Calculated properties

orthorhombic TlInZnSiTe4 [I222], uniaxially strained by +0.5% along [100] by PBEsol (remark: without LO-TO splitting) → highest zone-center phonon 331 cm⁻¹
monoclinic HfNbS4 [P2/m] by r2SCAN+rVV10 → quadrupole coupling size (Nb) 38.8 MHz, highest NQR line (Nb) 6.37 MHz